Simulation summary

SrCu6Al in Immm was studied in r2SCAN, where its nearest neighbours (Cu–Cu) equals 2.40 Å, its nearest neighbours (Cu–Al) equals 2.44 Å and its nearest neighbours (Sr–Cu) equals 3.25 Å.
PbSr5O6 in C2/m, No. 12 was studied in r2SCAN, where its nearest neighbours (Sr–O) equals 2.53 Å and its nearest neighbours (Pb–O) equals 2.63 Å.